orthorhombic Cd4STe3 (space group Pmm2) | r2SCAN | square root of the 1D mean-square displacement of S at 0 K: 5.5 pm | square root of the 1D mean-square displacement of S at 300 K: 13.0 pm | square root of the 1D mean-square displacement of Cd at 0 K: 4.9 pm | square root of the 1D mean-square displacement of Cd at 300 K: 15.7 pm | square root of the 1D mean-square displacement of Te at 0 K: 4.3 pm | square root of the 1D mean-square displacement of Te at 300 K: 13.7 pm
monoclinic K2(H6TeO6)(NO3)2·2H2O (space group P21/c) | r2SCAN | linear pressure coefficient of Eg: 116 meV/GPa | theoretical volumetric deformation potential of the energy gap: -2.53 eV | theoretical slope of the minimum direct gap vs. ln(V/V0): -2.67 eV | bulk modulus −V(∂P/∂V): 21.8 GPa